First-principles data

compound; symmetry; system; functional; remark; result
tetragonal WFeRhIr; I4̄m2; -; r²SCAN; -; "C_abs/V of a small sphere in water (400–700 nm) 7.7 μm²/μm³; C_abs/V of a small sphere in water (700–1350 nm) 4.0 μm²/μm³"
monoclinic BaNbF₇; P2₁/m; -; r²SCAN; -; theoretical smallest valence-to-conduction band separation at the same k-point 5.50 eV
Ca3ZnGe5O14; P321; -; r²SCAN; -; electron effective mass m* 0.40 m_e
HfPtZn11; C2/m; -; r²SCAN; -; atomic volume 15 A^3/atom
β-lanthanum disulfide; -; -; r2SCAN+SOC; The undoped crystal's own electrons and holes change the coefficient by 10 μV/K or more up to 10¹⁸ per cm³ at 900 K, and the second set's often at heavier doping and lower temperature too. Those values hang on the gap, and on giving electrons and holes the same relaxation time. r2SCAN usually makes a gap too narrow. HSE06 gives these bands a gap of 1.30 eV; "intrinsic carrier conc. (T = 600 K) 1e+16 per cm³; intrinsic carrier conc. (T = 900 K) 3.5e+17 per cm³"
HfZrO₄ (HZO); Cmmm; substitutional aluminum impurity at the zirconium site; DD-RSH-CAM; -; "E_ZPL (electron capture, initial charge 0) 4.65 eV; d_FC (electron capture, initial charge state 0) 1.74 eV; mean phonon energy of the q → q − 1 electron-capture transition with q = 0 51 meV; S (Huang–Rhys, lower bound) for e⁻ capture at q = 0 33.8; classical activation energy for non-radiative electron capture by a centre of charge 0 1.22 eV; photoluminescence peak energy for radiative recombination of a conduction-band electron with the defect in charge state 0 2.91 eV"
cubic TaO (tantalum monoxide); Pm3̄m; -; r²SCAN; -; "average phonon wavenumber 307 cm-1; first-moment Debye temperature 590 K; widest phononic band gap 116 cm-1; ZPVE 57.2 meV/atom; constant-volume specific heat capacity at 298 K 0.204 kJ/(kg K)"
scheelite-type strontium chromate; -; electron carriers; r2SCAN+SOC; -; "peak thermoelectric power factor per relaxation time at room temperature 9.7 ×10¹⁰ W/(m K² s); peak thermoelectric power factor per relaxation time at 600 K 20 ×10¹⁰ W/(m K² s); peak thermoelectric power factor per relaxation time at 900 K 24 ×10¹⁰ W/(m K² s)"
trigonal CoAs₂O₆; P3̄1m; -; r²SCAN; -; atomic volume 10 A^3/atom
orthorhombic Sc₂Ru₄BCSi₂; Amm2; -; GGA-PBEsol; -; atomic volume 13 A^3/atom
tetragonal Mg₂CdZnO₄; I4̄2m; -; r²SCAN; -; "pressure coefficient of the band gap dE_g/dP 16.6 meV/GPa; theoretical volumetric deformation potential of the energy gap -2.09 eV; theoretical V(∂E_g^dir/∂V) -2.09 eV; B 125 GPa"
rhombohedral KTlO₂; R3̄m; -; r²SCAN; -; "electron effective mass in the ab plane 0.31 m_e; effective mass of electrons along the crystallographic c axis 0.40 m_e"
triclinic Bi₇Ta₃O₁₈; P1; -; r2SCAN shifted to the HSE06 gap; -; "long-wavelength index of refraction 2.32; optical dielectric constant 5.39; n(589 nm) 2.41; Δn (long-wavelength limit) 0.056; optical birefringence at 589 nm 0.060; Abbe number V_d 21"
monoclinic Ba₃CoC₄; C2/m; -; r²SCAN; -; "Ba 5d contribution to N(E_F) in states per eV per Ba atom 0.50; Co 3d contribution to N(E_F) in states per eV per Co atom 0.18; C 2p contribution to N(E_F) in states per eV per C atom 0.19"
Hf2ZrIn3; -; (010) film, about 13 Å thick ({110} on the underlying tetragonal axes); HSE; -; density of electronic states g(E) within roughly 0.2 eV on either side of the Fermi level 0.512 states/eV per atom
melt-quenched amorphous Sb₀.₃₆Te₀.₃Ge₀.₂₇In₀.₀₇; -; -; r2SCAN with HSE06's shift; a learned potential made the glass; n at 1550 nm 5.462